First-principles data

At the r2SCAN meta-GGA level, GeHf4Ni (I422) shows an interband ε2 at 3 eV of 13 and an interband ε2 at 5 eV of 7.7.

At the DFT (PBEsol) level, Co6Pd (R-3m) shows a single-crystal elastic constant C13 of 129.3 GPa, a single-crystal elastic constant C33 of 431.1 GPa, a single-crystal elastic constant C44 of 91.63 GPa, a maximum site-projected spin moment of 1.761 μ_B, an isotropic Poisson ratio (VRH) of 0.294 and a vL (polycrystal) of 6.230 km/s.

At the r2SCAN+rVV10 level, Tl3PaV2Se6 (C2/m) shows a first-neighbor distance r(V–Se) of 2.66 Å, a first-neighbor distance r(Pa–Se) of 2.77 Å and a first-neighbor distance r(Tl–Se) of 3.22 Å.

At the r2SCAN with HSE06 band edges level, Tb incorporated on the Zr sublattice in N2OZr2 (P1) (1a site at x = 0.79, y = 0.32, z = 0.04, growth conditions giving the lowest defect formation energy) (remark: further charges may be stable) shows a defect formation energy E^f for a mid-gap Fermi level of 1.55 eV.

At the DFT (PBEsol) level, MoTaW2(010) (Imm2) (11.2 Å thin film) shows a work function Φ of 4.8 eV.

At the r2SCAN+U level, MoNbO6Sn (P4_2nm) shows a vibrational Helmholtz free energy at 50 K of 69 meV atom⁻¹, a vibrational Helmholtz free energy at 100 K of 68 meV atom⁻¹, a vibrational Helmholtz free energy at 200 K of 61 meV atom⁻¹, a vibrational Helmholtz free energy at 298 K of 46 meV atom⁻¹, a vibrational Helmholtz free energy at 600 K of -34 meV atom⁻¹ and a vibrational Helmholtz free energy at 1000 K of -196 meV atom⁻¹.

At the HSE06 hybrid DFT level, Be2CN4Si3 (Cmc2_1) shows a calculated smallest direct gap of 5.20 eV, a density of 3.26 g/cm³ and a decomposition energy (negative if stable) of 37 meV atom⁻¹.

According to r2SCAN meta-GGA, CoRh4CuGa2 (P4/mmm) has an interband ε2 at 3 eV of 15 and an interband ε2 at 5 eV of 5.9.

At the r2SCAN meta-GGA level, LN-type O3TiZn shows a lowest zone-center optical phonon frequency (negative if imaginary) of 127.2 cm⁻¹, an average high-frequency dielectric constant of 5.519, a polarization-averaged long-wavelength refractive index of 2.349 and a birefringence Δn (ne − no) of -0.145.

At the r2SCAN+rVV10 level, SrSeS2 (C2/c) shows a first-neighbor distance r(Se–S) of 2.23 Å and a first-neighbor distance r(Sr–S) of 2.95 Å.

According to r2SCAN meta-GGA, AtF2Rb (R-3m) has a splitting of the top two valence bands of 0.00 eV.

According to r2SCAN meta-GGA, B2CaNi2 (C2/c) has a calcium 3d density of states at the Fermi energy per eV per calcium atom of 0.13, a nickel 3d density of states at the Fermi energy per eV per nickel atom of 0.22 and a boron 2p density of states at the Fermi energy per eV per boron atom of 0.18.

According to r2SCAN+rVV10, C8H18F6O6P2S2 (R-3m) has an E_hull of 279 meV atom⁻¹, an atomization energy per atom of 4.08 eV atom⁻¹ and a density of 1.81 g/cm³.

According to r2SCANh, As12CdMg3S2Si6Zn4 (Pmm2) has a calculated bandgap energy of 0.9 eV.

At the mBJ level, AuCuGeS4Zn (I-4) shows a calculated bandgap energy of 1.0 eV.

According to r2SCAN meta-GGA, Ti2Rh2Co3Ni (Fmmm) (-1.2% uniaxial strain along [001]) has a calculated bandgap energy of 0.0 eV.

According to r2SCAN meta-GGA, chalcopyrite CdGeP2 has a constant-volume specific heat capacity at 298 K of 0.360 kJ/(kg K).

At the r2SCAN meta-GGA level, BMn (Cmcm) (300 K) shows a wavenumber below which vibrational modes carry 50% of the heat current of 163 cm⁻¹ and a wavenumber below which vibrational modes carry 90% of the heat current of 236 cm⁻¹.

According to r2SCAN meta-GGA, As4Ca3Pt4 (Pmmm) has an interband ε2 at 3 eV of 8.8 and an interband ε2 at 5 eV of 6.7.

According to HSEsol, W substituting for Si in orthorhombic SiS2 (Ibam) (1 in 16) has a calculated widest DOS gap near the Fermi level EF of 1.531 eV and a calculated energy gap between occupied and unoccupied states of 1.450 eV.

At the r2SCAN meta-GGA level, Au2Mg3Pd (P4/mmm) shows a per-atom electron population of the occupied Pd(4d) states of 9.7, a normalized first moment of the occupied Pd 4d projected density of states about EF of -3.11 eV, a per-atom electron population of the occupied Au(5d) states of 9.8 and a normalized first moment of the occupied Au 5d projected density of states about EF of -5.07 eV.

At the r2SCAN meta-GGA level, Ag incorporated on the Pb sublattice in a sheet of AtFPb (sublattice concentration 1/8) (remark: doubtful) shows a work function Φ of 5.8 eV.

At the r2SCAN with HSE06 band edges level, Cl incorporated on the O sublattice in Ba2GeO4 (P2_1/c) (Wyckoff position 4e at (0.3, 0.51, 0.07)) shows a ZPL for capture of a valence-band hole (initial charge state -1) of 4.02 eV, a dFC (hole capture, initial charge state -1) of 1.29 eV, a mean phonon energy of the q → q + 1 hole-capture transition with q = -1 of 50 meV, a lower limit of the Huang-Rhys parameter for hole capture at q = -1 of 25.9, a crossing-point barrier for nonradiative multiphonon hole capture by the center in charge state -1 of 1.45 eV and a PL peak position for radiative hole capture by the -1 charge state of 2.73 eV.

At the r2SCAN meta-GGA level, Mg2Ni2Al (C2/c) shows an atomic volume of 15 Å³/atom.